## Sm3Lu3MoTe2 (P-62m)
PBEsol results
f-electron excitation energy to the unoccupied bands in the Hubbard-I approximation: 5.5 eV